Simulation summary

ordered Ba<sub>0.5</sub>Sr<sub>0.5</sub>S (P6<sub>3</sub>/mmc)
functional: r2SCAN+rVV10
bulk modulus: 49 GPa